Computed values

DFT-HSE06 predicts that a V_{Te}⁰ center (site 3 of 6) in Mg₂HgZn₃Te₆ (P3m1) (36-atom cell, μi = μi(pure element)) has a ΔEf of 1.4 eV.
DFT-r2SCAN gives a V_{Ga}⁰ center in GaAl₃N₄ (Cm) (at the Ga-rich extreme) a ΔEf of 7.5 eV.
vdW-DF-cx gives a V_{Cr}⁰ center in CrCo₂Zn₂ (I4/mmm) (25-atom cell, μi = μi(pure element)) (remark: doubtful: it includes the strain energy of another functional's geometry) a ΔEf of 2.8 eV.
r2SCAN+rVV10 predicts that a neutral Cu vacancy in chalcopyrite CuGaTe2 (I-42d) (Cu-rich) has a ΔEf of 0.1 eV.